compound & space group & system & theory & remark & result \\
\hline
KPaSe2S & P4/mmm & - & r²SCAN+rVV10 & - & conduction-band density-of-states effective mass 6.8 m_0; effective density of states in the conduction band at 300 K 4.5e+20 per cm³; gap to the next-higher conduction band 0.00 eV; m$_{h}$* 0.48 m_0; density-of-states mass m$_{d}$* for holes 1.2 m_0; VB effective density of states at 300 K 3.2e+19 per cm³ \\
monoclinic Hg$_{2}$ZnSe$_{3}$ & #9 & - & r²SCAN+rVV10 & - & E$_{f}$ -0.4 eV per atom \\
cubic RuTe$_{2}$ & - & - & GW (G0W0 from HSE06) & - & Z$_{VBM}$ 0.76; QP weight at the CBM 0.81 \\
orthorhombic SrV$_{10}$O$_{15}$ & #64 & - & r²SCAN+U shifted to the HSE06 gap & - & theoretical optical absorption onset relative to E$_{g}$ 0.03 eV; direct optical absorption onset E$_{onset}$ at 10 μm⁻¹ 2.02 eV; α at 589 nm (direct transitions only) 21 per μm; ideal PCE at 0.5 μm absorber thickness (direct transitions only) 25.7 % \\
tetragonal Ca$_{2}$YRh$_{4}$Sb$_{3}$ & #115 & - & r2SCAN & - & V$_{zz}$(Ca) 0.91 ×10²¹ V/m²; η$_{Q}$(Ca) 0.29; absolute value of the nuclear quadrupole coupling constant of calcium 0.903 MHz; highest pure quadrupole resonance frequency of calcium 0.192 MHz; V$_{zz}$(Y) 8.08 ×10²¹ V/m²; η$_{Q}$(Y) 0.00 \\
triclinic CuAlCOCl$_{4}$ & #2 & - & r²SCAN+rVV10 & - & absolute value of the nuclear quadrupole coupling constant of oxygen 2.67 MHz; highest pure quadrupole resonance frequency of oxygen 0.801 MHz \\
AlCo2Ga & Fm-3m & - & HISS & - & frequency of the lowest Γ-point optical mode (negative values denote imaginary frequencies) 256.4 cm-1 \\
3R-MoSe$_{2}$ & - & V$_\text{Mo}$ & r²SCAN+rVV10 with HSE06 band edges & - & (1+/0) thermodynamic transition level above the valence band edge 0.06 eV; (1+/0) thermodynamic transition level below the conduction band edge 1.35 eV; (0/1-) thermodynamic transition level above the valence band edge 0.43 eV; (0/1-) thermodynamic transition level below the conduction band edge 0.98 eV; (1-/2-) thermodynamic transition level above the valence band edge 0.84 eV; (1-/2-) thermodynamic transition level below the conduction band edge 0.57 eV \\
monoclinic C$_{7}$H$_{8}$ClN$_{3}$O$_{4}$ & #9 & - & r²SCAN+rVV10 & - & first-order pressure coefficient of the electronic gap -105 meV/GPa; theoretical hydrostatic deformation potential of the gap (dE_g/dlnV) 1.47 eV; theoretical direct-gap volume deformation potential a$_{V}$ 1.47 eV; bulk modulus of elasticity 14.0 GPa \\
rutile TiO2 & P42/mnm & Al on Ti's site, in the growth that favours it most & r²SCAN with HSE06 band edges & further charges may be stable & formation energy for E$_{F}$ in the middle of the band gap 0.24 eV \\
orthorhombic Pd$_{2}$PtB & #44 & - & r2SCAN & - & volume-specific absorption cross-section σ$_{abs}$/V of a small sphere in H₂O (400–700 nm) 19 μm²/μm³; volume-specific absorption cross-section σ$_{abs}$/V of a small sphere in H₂O (700–1350 nm) 4.3 μm²/μm³ \\
rhombohedral Nb$_{7}$Pt & #166 & - & r2SCAN & - & n(Nb 4d) per atom summed over filled states 4.2; occupied Nb 4d band center relative to the Fermi level -1.91 eV; n(Pt 5d) per atom summed over filled states 8.7; occupied Pt 5d band center relative to the Fermi level -4.22 eV \\